compound	space group	functional	result
Y2GeS	R-3m	DFT-PBEsol	density of states within about 0.4 eV of the Fermi level 0.318 states/eV per atom; highest zone-centre vibration of the computed cell 255.2 cm⁻¹
C₃In₂N₆	C2/m	DFT (r2SCAN)	lowest optical phonon at the zone centre (negative if imaginary) 72.83 cm⁻¹
GeSiSe3	P21/c	r²SCAN+D4	calculated band gap 1.5 eV
As₂BaS₄	Cc	r²SCAN+rVV10	field gradient Vzz (Ba) 5.48 ×10²¹ V/m²; field gradient's asymmetry (Ba) 0.97; quadrupole coupling size (Ba) 31.3 MHz; highest NQR line (Ba) 17.9 MHz